compound, symmetry, method, result
InB4N3As2, No. 160, HSE06, atomic volume 10.9 A^3/atom
FePt6Ni, P4/mmm, r2SCAN-L, magnetization M 0.66 μ_B/atom